formula & symmetry & method & result \\
\hline
Mg$_{3}$Y$_{3}$CuSi$_{2}$ & P-62m, hexagonal & r²SCAN & cell volume V 190.6 Å³; number of atoms in the cell 9; volume per atom 21.18 Å³ \\
LuAgAu$_{2}$O$_{4}$ & P-1, triclinic & vdW-DF3-opt2 & cell volume V (Z = 1) 122.7 Å³ \\
CaCu$_{9}$Si$_{2}$ & I4$_{1}$/amd, tetragonal & r²SCAN & cell volume V 636.5 Å³; number of formula units Z 4 \\
BaLaNO & Pca2$_{1}$, orthorhombic & HSE06 & cell volume V 377.1 Å³; number of atoms in the cell 16 \\
SiPN3 & P21 & r²SCAN & cell volume V (Z = 2) 112.1 Å³ \\
NbRh$_{3}$ & P6$_{3}$/mmc, hexagonal & MACE-MPA-0 (machine-learned potential) & cell volume V (8 atoms) 118.7 Å³ \\
Hf$_{5}$CoSi$_{4}$ & P4/mnc, tetragonal & r²SCAN & cell volume V 339.4 Å³; number of atoms in the cell 20 \\
Zn$_{3}$S$_{2}$Te & P3m1, trigonal & SevenNet-0 (machine-learned potential) & cell volume V (6 atoms) 139.0 Å³ \\
body-centered cubic vanadium & - & r²SCAN & cell volume V (2 atoms) 26.95 Å³; volume per atom 13.48 Å³ \\
Hg3CdSe4 & R3m & r²SCAN & cell volume V (hexagonal axes) 705.1 Å³; number of atoms in the cell 24 \\
TaAg$_{3}$ & Pm-3m, cubic & PET-OMat-S (machine-learned potential) & cell volume V (4 atoms) 72.74 Å³ \\
HfO(C$_{2}$O$_{4}$) & R-3m, rhombohedral & r2SCAN+rVV10 & cell volume V (hexagonal axes, Z = 18) 2323 Å³; volume per atom 16.13 Å³ \\